Simulation summary

| crystal | symmetry | case | method | remark | result |
|---|---|---|---|---|---|
| MgNb2V2O8 | C2 | - | r2SCAN+U | - | electron DOS mass m_de 11 m_e; N_C (300 K) 9.2e+20 per cm³; CB1–CB2 separation within the CBM spin channel 0.02 eV; effective mass of a hole (m*_h) 10 m_e; effective hole mass for density of states calculations 15 m_e; valence band effective density of states N_v at room temperature 1.4e+21 per cm³ |
| La2Ru2In | Immm | - | r2SCAN meta-GGA | - | V_zz at the La nucleus -8.14 ×10²¹ V/m²; asymmetry parameter η of the La EFG tensor 0.69; magnitude of C_Q(La) 40.6 MHz; highest La NQR frequency 8.25 MHz; V_zz at the Ru nucleus -0.99 ×10²¹ V/m²; asymmetry parameter η of the Ru EFG tensor 0.36 |
| In3Se2S2 | C2/m | - | DFT (PBEsol) | - | lowest optical phonon frequency at Γ (imaginary shown as negative) 55.73 cm⁻¹ |
| MgGeF4 | C2 | - | r2SCAN+rVV10 | - | highest lattice vibrational frequency 634 cm⁻¹; highest longitudinal-optic mode frequency at the Brillouin zone centre 634 cm⁻¹; DOS-weighted average phonon frequency ω_av 280 cm⁻¹; Debye temperature θ_D from the average phonon frequency 537 K; zero-point vibrational energy (ZPVE) 52.1 meV/atom |
| ZnGa4Al15 | P4/mmm | - | r2SCAN meta-GGA | - | optical reflectivity R at 450 nm 91 %; optical reflectivity R at 550 nm 90 %; optical reflectivity R at 633 nm 89 %; optical reflectivity R at 650 nm 89 % |
| SrMg6In6 | C2/m | neutral native indium interstitial (In_i), relative to the pure elements, supercell of 26 atoms | HSE06 hybrid DFT | doubtful: it includes the strain energy of another functional's geometry | formation energy 0.9 eV |
| CsVMo2O8 | P-3 | niobium-on-molybdenum substitution (Nb_Mo), substituted fraction x = 1/6 | rMS-RPBEl | doubtful: it includes the strain energy of another functional's geometry | energy of substitution -2.0 eV |
| delafossite YbAgO2 | - | - | r2SCAN meta-GGA | - | mean atoms-in-molecules (AIM) charge on Ag 0.49 e; mean atoms-in-molecules (AIM) charge on Yb 2.13 e; mean atoms-in-molecules (AIM) charge on O -1.31 e |
| Mg30MnTiO32 | P4/mmm | - | r2SCAN+U | - | elastic shear modulus 119 GPa; elastic modulus (E) 289 GPa; Poisson's ratio ν 0.21; density ρ 3.70 g cm⁻³; bulk modulus (K) 166 GPa; universal elastic anisotropy (A_U) 0.36 |
| TlMnSbI6 | P312 | - | r2SCAN + SOC | - | magnetic anisotropy constant K -0.041 MJ/m³; MAE -0.094 meV per magnetic atom |
| InTaF6 | R-3m | - | r2SCAN meta-GGA | - | V_zz at the In nucleus 2.15 ×10²¹ V/m²; asymmetry parameter η of the In EFG tensor 0.00; magnitude of C_Q(In) 40.0 MHz; highest In NQR frequency 6.67 MHz; V_zz at the Ta nucleus -4.45 ×10²¹ V/m²; asymmetry parameter η of the Ta EFG tensor 0.00 |
| mercury(II) telluride (HgTe) | P3_221 | +2.4% [11-20]/[0001] shear strain | r2SCAN+D4 | - | energy difference ΔE with respect to the unstrained lattice 0.973 meV/atom; shear component of the stress tensor 0.413 GPa |
| Ag6V2O5(AsO4)2 | C2/c | - | r2SCAN meta-GGA | - | compression modulus 80 GPa |
| digallium trisulfide (Ga2S3) | Imm2 | - | r2SCAN meta-GGA | - | second-order elastic constant C44 30.0 GPa; second-order elastic constant C55 29.9 GPa; second-order elastic constant C66 11.6 GPa |
| ScZr5N6 | C2/m | (001) surface plane, outermost layer half a plane of ScZr2, subsurface 3 N | r2SCAN meta-GGA | - | Δz of surface Sc (positive away from the slab center) -0.20 Å; Δz of surface Zr (positive away from the slab center) -0.27 Å |
| Ca4Al3Sn | Pmm2 | - | r2SCAN meta-GGA | - | elastic shear modulus 25.5 GPa; elastic modulus (E) 62.7 GPa; Poisson's ratio ν 0.23; density ρ 2.57 g cm⁻³; bulk modulus (K) 37.7 GPa; universal elastic anisotropy (A_U) 0.59 |
| GeSiS3 | P2_1/c | antisite sulfur on the silicon sublattice (SSi), growth conditions giving the lowest defect formation energy | r2SCAN+rVV10 with HSE06 band edges | - | charge-state -4 formation energy (E_F at the VB maximum) 11.32 eV |
| Fm-3m Co2FeAl(110)/P2_1/m Bi2In4S9(001) contact | - | - | r2SCAN+rVV10 with HSE06 band edges | this method failed a lab check: a barrier's change between two metals on one substrate | hole Schottky barrier 1.82 eV |
| FeAuBrCl3 | P1 | - | HSE06 hybrid DFT | - | calculated minimum direct band gap 2.61 eV; calculated band gap with SOC 2.35 eV |
| MgSiF6 | R-3 | at 300 K | r2SCAN meta-GGA | - | force from third-order IFCs as % of that from second-order IFCs at classical thermal displacements 14; percentage of the inverse lifetime of heat-carrying phonons due to four-phonon collisions 27; coherence contribution to lattice thermal conductivity in percent 3 |
| YVSi | P4/nmm | - | r2SCAN meta-GGA | - | ω_p 3.06 eV; r.m.s. Fermi speed 4.05 ×10⁵ m/s; ρλ 21.8 ×10⁻¹⁶ Ω m²; smallest intraband plasma frequency 1.90 eV; maximum plasma frequency 3.50 eV; ρλ product along the best axis 16.9 ×10⁻¹⁶ Ω m² |
| La4PSe3 | Cmmm | (201) surface plane, outermost layer La, subsurface La2PSe3 | r2SCAN+rVV10 | - | surface formation energy 0.8 J/m² |
| CrCo5Pt6 | Immm | - | r2SCAN meta-GGA | - | Co–Pt nearest-neighbor distance 2.64 Å; Cr–Pt nearest-neighbor distance 2.67 Å |
| β-trisilicon tetranitride | P6_3/m | valence-band holes | HSE06 + SOC | - | Seebeck coefficient α for a doping density of 1e+18/cm³ at 900 K 717 μV K⁻¹; Seebeck coefficient α for a doping density of 1e+19/cm³ at 900 K 519 μV K⁻¹; Seebeck coefficient α for a doping density of 1e+20/cm³ at 900 K 323 μV K⁻¹; Seebeck coefficient α for a doping density of 1e+21/cm³ at 900 K 153 μV K⁻¹ |